Calculated properties

r2SCAN+rVV10 run on CsKTlBi in F-43m finished: energy above hull (E_hull) = 48 meV atom⁻¹, cohesive energy (E_coh) = 2.03 eV atom⁻¹, calculated density = 6.39 g/cm^3, ΔHf (incl. SOC) = -0.389 eV atom⁻¹
r²SCAN run on BiGeSbO6 in P312 finished: electric field gradient (EFG) Vzz at bismuth nuclei = -10.3 ×10²¹ V/m², Bi quadrupolar asymmetry parameter ηQ = 0.00, unsigned quadrupole coupling constant (QCC) of Bi = 106 MHz, maximum bismuth nuclear quadrupole resonance (NQR) frequency = 17.6 MHz, electric field gradient (EFG) Vzz at germanium nuclei = 1.46 ×10²¹ V/m², Ge quadrupolar asymmetry parameter ηQ = 0.00